Computed values

crystal  space group  case  method  remark  result  measured
Ag3YS3  R-3  -  HSE06 hybrid DFT  -  high-frequency dielectric constant ε∞ 6.82; refraction index 2.61; birefringence 0.049; sub-bandgap reflectance 0.199; optical polarizability 23.7 Å³ per formula unit  -
BiOF  P2_1/c  -  HSE06 hybrid DFT  -  calculated Eg 4.41 eV  BiOF (matlockite (PbFCl) type, P4/nmm): band gap = 3.6 eV
Np3AcK2O12  R-3m  -  r2SCAN meta-GGA  -  heat of formation -2.93 eV per atom  -
FeON  I4/mmm  -  r2SCAN meta-GGA  -  heat of formation -0.83 eV per atom  -
Cu2ZnSi0.875Sn0.125S4  Pmn2_1  substitutionally disordered alloy  r2SCAN meta-GGA  -  mixing energy per atom (ΔE_mix) 3.6 meV/atom; enthalpic interaction parameter 0.262 eV per shared site; mass per unit volume 4.12 g/cc; volume expansion relative to Vegard's rule 0.0 %  -
TlF3  Pnma  (031) surface, ending in Tl over 2 F, from the bulk band edges  HSE06 hybrid DFT  -  CBM depth below vacuum 7.18 eV  -
InZnPS  R3m  Va_S  r²SCAN with HSE06 band edges  further charges may be stable  (2+/0) thermodynamic transition level above the valence band edge 0.61 eV; (2+/0) thermodynamic transition level below the conduction band edge 1.08 eV  -
Ti4GeSbN2  P-6m2  -  r2SCAN meta-GGA  -  DOS at the Fermi level (SOC included) 0.80 per eV per atom  -
Np2Ce2N7  Fd-3m  -  HSE06 hybrid DFT  -  calculated minimum vertical gap between the valence and conduction bands 1.87 eV  -
Rb2Hg7  P-3m1  -  r2SCAN meta-GGA  -  calculated Eg 0.00 eV  -
Al(111)/SrMg2As2(0001) stack, lattice match 2  -  -  r²SCAN+rVV10  this method failed a lab check: work of separation  ideal work of separation 0.831 J m-2  -
AuO  P21/c  (110) surface, 7.8 Å film  HISS  -  calculated smallest direct gap 1.169 eV  -